{"compound": "stannite Cu2HgSnSe4", "system": "interstitial sodium atom (Na_i)", "method": "the study of a defect (r2SCAN, against HSE06's band edges)", "defect's formation energy in mid-gap, under the growth that favours it [eV]": 0.91, "interstitial's formation energy in mid-gap, from its element [eV]": -0.94}
{"compound": "SrZn2O3", "space_group": "#71", "system": "interstitial lithium atom (Li_i)", "method": "the study of a defect (r2SCAN, against HSE06's band edges)", "defect's formation energy in mid-gap, under the growth that favours it [eV]": 1.15, "interstitial's formation energy in mid-gap, from its element [eV]": -0.24}
{"compound": "ordered W0.5Mo0.5PN", "space_group": "#26", "system": "interstitial hydrogen atom (H_i)", "method": "the study of a defect (r2SCAN, against HSE06's band edges)", "defect's formation energy in mid-gap, under the growth that favours it [eV]": 2.15}
{"compound": "Ba4SnTe5", "space_group": "#79", "system": "interstitial hydrogen atom (H_i)", "method": "the study of a defect (r2SCAN, against HSE06's band edges)", "defect's formation energy in mid-gap, under the growth that favours it [eV]": 1.65}
{"compound": "Sc2TeS2", "space_group": "#71", "system": "interstitial copper atom (Cu_i)", "method": "the study of a defect (r2SCAN+rVV10, against HSE06's band edges)", "defect's formation energy in mid-gap, under the growth that favours it [eV]": 0.00, "interstitial's formation energy in mid-gap, from its element [eV]": 0.00}
{"compound": "Sr3Ga2O6", "space_group": "#139", "system": "vanadium substitutional on gallium", "method": "the study of a defect (r2SCAN, against HSE06's band edges)", "defect's formation energy in mid-gap, under the growth that favours it [eV]": -1.11}
{"compound": "CaTa4O11", "space_group": "#182", "system": "vanadium substitutional on tantalum", "method": "the study of a defect (r2SCAN, against HSE06's band edges)", "defect's formation energy in mid-gap, under the growth that favours it [eV]": 0.96}